Simulation summary

At the OFR2 level, orthorhombic dicobalt silicide shows a net moment per formula unit of 1.0 μB.
According to HSE, LiMn2Se4 (Fd-3m) (remark: another spin order may be lower) has a net magnetic moment of 7.0 μB per formula unit.